DFT results

Task: estimate the r²SCAN result for AgZn3 (space group Cmcm, No. 63).
Answer: imaginary part of the dielectric constant due to interband transitions at 0.5 eV 40, imaginary part of the dielectric constant due to interband transitions at 0.75 eV 20, imaginary part of the dielectric constant due to interband transitions at 1 eV 21, imaginary part of the dielectric constant due to interband transitions at 1.25 eV 14, imaginary part of the dielectric constant due to interband transitions at 1.5 eV 13 and imaginary part of the dielectric constant due to interband transitions at 2 eV 31

Q: What does r²SCAN give for MgRhAg (space group P3m1, No. 156)?
A: The imaginary part of the dielectric constant due to interband transitions at 3 eV is 11 and the imaginary part of the dielectric constant due to interband transitions at 5 eV is 3.6.

Task: estimate the r²SCAN result for MoRh4Zn3 (space group P4/mmm).
Answer: imaginary part of the dielectric constant due to interband transitions at 3 eV 23 and imaginary part of the dielectric constant due to interband transitions at 5 eV 7.6

Q: What does r²SCAN give for Ca2Pd3CuSb4 (space group P-4m2)?
A: The imaginary part of the dielectric constant due to interband transitions at 3 eV is 10 and the imaginary part of the dielectric constant due to interband transitions at 5 eV is 7.8.

Q: What does r²SCAN give for Ho2CdGe2 (space group P4/mbm)?
A: The imaginary part of the dielectric constant due to interband transitions at 0.5 eV is 24, the imaginary part of the dielectric constant due to interband transitions at 0.75 eV is 20, the imaginary part of the dielectric constant due to interband transitions at 1 eV is 19, the imaginary part of the dielectric constant due to interband transitions at 1.25 eV is 19, the imaginary part of the dielectric constant due to interband transitions at 1.5 eV is 20 and the imaginary part of the dielectric constant due to interband transitions at 2 eV is 19.

Task: estimate the r²SCAN result for Ir2CoSi (space group Cmcm).
Answer: imaginary part of the dielectric constant due to interband transitions at 3 eV 17 and imaginary part of the dielectric constant due to interband transitions at 5 eV 9.0

Task: estimate the r²SCAN result for PdPt4Se8 (space group R-3m, No. 166).
Answer: imaginary part of the dielectric constant due to interband transitions at 0.5 eV 18, imaginary part of the dielectric constant due to interband transitions at 0.75 eV 27, imaginary part of the dielectric constant due to interband transitions at 1 eV 22, imaginary part of the dielectric constant due to interband transitions at 1.25 eV 14, imaginary part of the dielectric constant due to interband transitions at 1.5 eV 17 and imaginary part of the dielectric constant due to interband transitions at 2 eV 16

Q: What does r²SCAN give for MgNb4Rh5 (space group P4/mmm)?
A: The imaginary part of the dielectric constant due to interband transitions at 0.5 eV is 73, the imaginary part of the dielectric constant due to interband transitions at 0.75 eV is 37, the imaginary part of the dielectric constant due to interband transitions at 1 eV is 23, the imaginary part of the dielectric constant due to interband transitions at 1.25 eV is 19, the imaginary part of the dielectric constant due to interband transitions at 1.5 eV is 24 and the imaginary part of the dielectric constant due to interband transitions at 2 eV is 34.